{"compound": "Ag(110)/1L GeS contact", "method": "r²SCAN+rVV10", "work per unit area to rigidly separate the interface [J/m²]": 0.847, "interface distance d [Å]": 2.389, "WF of the contact [eV]": 4.183, "ΔE_vac on adding the sheet [eV]": -0.089}